Computed values

formula; space group; theory; remark; result
MgAl₂TiO₆ (magnesium aluminum titanium oxide); R3, No. 146; r²SCAN; -; "elastic constant (C11) 409 GPa; elastic constant (C12) 170 GPa; elastic constant (C13) 112 GPa; elastic constant (C33) 368 GPa; elastic constant (C44) 110 GPa; elastic constant (C14) 21.6 GPa"
La₃In₇ intermetallic; Cmmm, No. 65; r²SCAN; -; "elastic constant (C11) 84.2 GPa; elastic constant (C12) 32.0 GPa; elastic constant (C13) 37.6 GPa; elastic constant (C22) 70.0 GPa; elastic constant (C23) 33.0 GPa; elastic constant (C33) 73.4 GPa"
Y₃ZnGa₂ intermetallic; P3̄m1, No. 164; r²SCAN; -; "elastic constant (C11) 138 GPa; elastic constant (C12) 42.4 GPa; elastic constant (C13) 30.0 GPa; elastic constant (C33) 149 GPa; elastic constant (C44) 35.5 GPa; elastic constant (C14) -16.7 GPa"
MnPdSb₄ (manganese palladium antimonide); P2/m, No. 10; r²SCAN; -; "elastic constant (C11) 98.2 GPa; elastic constant (C12) 67.5 GPa; elastic constant (C13) 44.5 GPa; elastic constant (C22) 69.9 GPa; elastic constant (C23) 32.7 GPa; elastic constant (C33) 146 GPa"
Bi₂O₃ (bismuth oxide); P2₁/c, No. 14; r²SCAN; -; elastic constant (C46) 4.5 GPa
Bi6Ti3TeO18; P1; r²SCAN; -; "elastic constant (C44) 42.5 GPa; elastic constant (C55) 58.4 GPa; elastic constant (C66) 71.4 GPa; elastic constant (C14) 5.6 GPa; elastic constant (C15) 2.6 GPa; elastic constant (C16) 2.7 GPa"
C₉H₈BrNO₂; P1̄, No. 2; r2SCAN+rVV10; -; "elastic constant (C44) 2.9 GPa; elastic constant (C55) 17.5 GPa; elastic constant (C66) 5.5 GPa; elastic constant (C14) -2.4 GPa; elastic constant (C15) -3.7 GPa; elastic constant (C16) 4.4 GPa"
Sc₂Ni₃ intermetallic; Cmce, No. 64; r²SCAN; -; "elastic constant (C44) 33.8 GPa; elastic constant (C55) 71.1 GPa; elastic constant (C66) 20.5 GPa"
Ba8MgAu4; C2/m; r²SCAN; -; elastic constant (C46) 1.5 GPa
Zr₆ON₅; C2/m, No. 12; r²SCAN; -; elastic constant (C46) 45.7 GPa
CaPdGeO₅; C2/c, No. 15; r²SCAN; elastically unstable; "elastic constant (C44) 20.0 GPa; elastic constant (C55) 78.5 GPa; elastic constant (C66) 14.3 GPa; elastic constant (C15) 48.1 GPa; elastic constant (C25) 2.7 GPa; elastic constant (C35) -20.3 GPa"
Cs2TiP4O13; P-1; r²SCAN; -; "elastic constant (C45) -2.3 GPa; elastic constant (C46) -1.2 GPa; elastic constant (C56) 8.5 GPa"
Nb2PdSe2S4; C2/m; r2SCAN+rVV10; -; elastic constant (C46) -2.3 GPa
Ni₄RhPd₄ intermetallic; I4/mmm, No. 139; r²SCAN; -; "elastic constant (C11) 284 GPa; elastic constant (C12) 143 GPa; elastic constant (C13) 166 GPa; elastic constant (C33) 251 GPa; elastic constant (C44) 112 GPa; elastic constant (C66) 55.9 GPa"
CdS; R3m; r2SCAN+rVV10; -; "elastic constant (C11) 86.4 GPa; elastic constant (C12) 55.4 GPa; elastic constant (C13) 47.1 GPa; elastic constant (C33) 95.4 GPa; elastic constant (C44) 13.8 GPa; elastic constant (C14) -2.5 GPa"
monoclinic ReO₂; -; r²SCAN; -; "elastic constant (C11) 306 GPa; elastic constant (C12) 213 GPa; elastic constant (C13) 119 GPa; elastic constant (C22) 369 GPa; elastic constant (C23) 179 GPa; elastic constant (C33) 429 GPa"
Ti₄C₂SeS; P6̄m2, No. 187; r²SCAN; -; "elastic constant (C11) 337 GPa; elastic constant (C12) 95.9 GPa; elastic constant (C13) 99.2 GPa; elastic constant (C33) 357 GPa; elastic constant (C44) 152 GPa"
La₄AsTeSe₂; P2/m, No. 10; r2SCAN+rVV10; -; "elastic constant (C44) 57.9 GPa; elastic constant (C55) 57.4 GPa; elastic constant (C66) 39.9 GPa; elastic constant (C15) -25.6 GPa; elastic constant (C25) 25.6 GPa; elastic constant (C35) 0.8 GPa"
C₁₄H₁₂O₅; P1̄, No. 2; r2SCAN+rVV10; -; "elastic constant (C24) 4.9 GPa; elastic constant (C25) 2.2 GPa; elastic constant (C26) 10.4 GPa; elastic constant (C34) 0.8 GPa; elastic constant (C35) 0.8 GPa; elastic constant (C36) -1.1 GPa"
LaPdGe₂ (lanthanum palladium germanide); Cmcm, No. 63; r²SCAN; -; "elastic constant (C44) 49.5 GPa; elastic constant (C55) 36.3 GPa; elastic constant (C66) 50.3 GPa"
YbMo₆S₈ (ytterbium molybdenum sulfide); R3̄, No. 148; r²SCAN; -; elastic constant (C15) 6.8 GPa
SrTi₃(BO₃)₄; C2, No. 5; r2SCAN+U; -; "elastic constant (C44) 33.5 GPa; elastic constant (C55) 65.5 GPa; elastic constant (C66) 90.0 GPa; elastic constant (C15) -28.7 GPa; elastic constant (C25) -21.9 GPa; elastic constant (C35) -52.1 GPa"
Sr₇Sb₃N₂; I4/mmm, No. 139; r2SCAN+rVV10; -; "elastic constant (C11) 86.7 GPa; elastic constant (C12) 26.4 GPa; elastic constant (C13) 26.0 GPa; elastic constant (C33) 86.9 GPa; elastic constant (C44) 24.9 GPa; elastic constant (C66) 33.2 GPa"
Y₂Ag₃BiSe₆ (yttrium silver bismuth selenide); C2/m, No. 12; r²SCAN; -; "elastic constant (C11) 76.4 GPa; elastic constant (C12) 45.9 GPa; elastic constant (C13) 57.5 GPa; elastic constant (C22) 107 GPa; elastic constant (C23) 45.5 GPa; elastic constant (C33) 78.8 GPa"
Ca2NiPtO6; C2/m; r2SCAN+U; -; "elastic constant (C11) 220 GPa; elastic constant (C12) 99.3 GPa; elastic constant (C13) 133 GPa; elastic constant (C22) 193 GPa; elastic constant (C23) 91.0 GPa; elastic constant (C33) 228 GPa"
La₄Rh₄O₁₁ (lanthanum rhodium oxide); Pm, No. 6; r²SCAN; -; "elastic constant (C11) 239 GPa; elastic constant (C12) 117 GPa; elastic constant (C13) 178 GPa; elastic constant (C22) 271 GPa; elastic constant (C23) 104 GPa; elastic constant (C33) 238 GPa"
CdSeO₄; Pmn2₁, No. 31; r²SCAN; -; "elastic constant (C11) 123 GPa; elastic constant (C12) 48.5 GPa; elastic constant (C13) 58.1 GPa; elastic constant (C22) 75.4 GPa; elastic constant (C23) 27.4 GPa; elastic constant (C33) 89.2 GPa"
Cs₂MnS₂ (cesium manganese sulfide); Ibam, No. 72; r2SCAN+rVV10; -; "elastic constant (C11) 34.1 GPa; elastic constant (C12) 19.5 GPa; elastic constant (C13) 16.8 GPa; elastic constant (C22) 43.9 GPa; elastic constant (C23) 11.1 GPa; elastic constant (C33) 58.6 GPa"
BiIn₂AlS₆ (bismuth indium aluminum sulfide); C2/c, No. 15; r2SCAN+rVV10; -; "elastic constant (C44) 6.4 GPa; elastic constant (C55) 20.3 GPa; elastic constant (C66) 15.2 GPa; elastic constant (C15) -0.3 GPa; elastic constant (C25) 0.1 GPa; elastic constant (C35) -0.8 GPa"
Au₃ZnGa₂ intermetallic; Pmmn, No. 59; r²SCAN; -; "elastic constant (C44) 47.0 GPa; elastic constant (C55) 48.2 GPa; elastic constant (C66) 45.2 GPa"
SnAs3Te6; P21/m; r2SCAN+rVV10; -; elastic constant (C46) 6.8 GPa
C₁₄H₁₄CdN₂O₅S₂; C2/c, No. 15; r2SCAN+rVV10; -; elastic constant (C46) -0.2 GPa